compound	space group	functional	result
MgP₄	P4₁2₁2	r2SCAN	mean atoms-in-molecules (AIM) charge on Mg 1.65 e; mean atoms-in-molecules (AIM) charge on P -0.41 e
Au₃NiTi₈	P4/mmm	r2SCAN	absolute value of the spin moment μS at the Ni site (SOC included) 0.30 Bohr magnetons
AuSr₂Te	Cmcm	r2SCAN+rVV10	electric field gradient Vzz at Te 1.74 ×10²¹ V/m²; Te-site field-gradient asymmetry parameter 0.23
RbMgAsS3	P21/m	HSE06	computed direct gap Eg^dir 2.42 eV; computed band gap including spin-orbit coupling 1.99 eV
MoPAs	C2/m	HSE06	computed bandgap 0.00 eV
LiSbBr₆	C2/m	r2SCAN+SOC	VB spin splitting 0.00 meV; linear-in-k valence-band spin-splitting parameter 0.00 eV Å; CB spin splitting 0.00 meV; spin-splitting coefficient α for conduction electrons 0.00 eV Å
HgCuSeBr	Pmma	r2SCAN+rVV10	mean atoms-in-molecules (AIM) charge on Cu 0.48 e; mean atoms-in-molecules (AIM) charge on Hg 0.46 e; mean atoms-in-molecules (AIM) charge on Se -0.38 e; mean atoms-in-molecules (AIM) charge on Br -0.56 e
CuZr₂Y	P4mm	r2SCAN	interband imaginary permittivity ε″ at 0.5 eV 62; interband imaginary permittivity ε″ at 0.75 eV 60; interband imaginary permittivity ε″ at 1 eV 51; interband imaginary permittivity ε″ at 1.25 eV 43; interband imaginary permittivity ε″ at 1.5 eV 29; interband imaginary permittivity ε″ at 2 eV 19